First-principles data

Formula; Space group; Theory; Remark; Net magnetic moment [μB/formula unit]
Ti3Mn5Al; P63/mcm; DFT-PBEsol; -; 0.00
Fe₂CuBe₃; C2/m, monoclinic; DFT-r2SCAN; -; 0.00
L10 MnAl; -; r2SCAN+SOC; other calculations of this phase find no net moment; 2.72
Ga4Te3Se; P63/mmc; r2SCAN+rVV10; -; 0.00
Rb₂NiBi₂; Cmcm, orthorhombic; DFT-HSE06; -; 0.00
Sm₁₂Sc₁₄Pt₇; Fm3̄, cubic; DFT-r2SCAN; "4f moments left out; the magnetic order is undecided"; 3.76
CuSeO3; P21/m; r2SCAN+U+rVV10; -; 0.00
CdRhCo₂C; P4/mmm, tetragonal; DFT-PBEsol; another spin order may be lower; 1.03
MgGeTeO₆; P312, trigonal; DFT-HSE06; -; 0.00
HoInCl6; F222; r2SCAN+rVV10; 4f moments left out; 0.00
CaAlAsO₄; Ccc2, orthorhombic; DFT-r2SCAN; -; 0.00
CoFeF₆; P2₁/c, monoclinic; DFT-PBE; -; 0.00
L10 FeNi; P4/mmm; DFT-r2SCAN; -; 3.40
gamma-GaSe; R3m; optB86b-vdW; -; 0.00
Ca2HgCdS4; I-42m; r2SCAN+rVV10; -; 0.00
Ti6GaGe; Fm-3m; DFT-r2SCAN; the magnetic order is undecided; 0.00
SrZnSn₂O₆; R3, rhombohedral; DFT-r2SCAN; -; 0.00
Rb₂AgCeBr₆; P2₁/c, monoclinic; r2SCAN+U; -; 1.0
BaLu2Ge2O8; R-3; DFT-r2SCAN; -; 0.00
K₃U₄O₁₂; R3̄m, rhombohedral; r2SCAN+U; -; 0.00
EuTiO₃; Pm3̄m, cubic; DFT-r2SCAN; in its own antiferromagnetic order; 0.00
Zr₂O; P3̄1m, trigonal; DFT-r2SCAN; -; 0.00
K₃Cu₂O₄; Cmcm, orthorhombic; DFT-HSE06; -; 0.00
Y₂Co₃Al; R3̄m, rhombohedral; DFT-r2SCAN; -; 3.94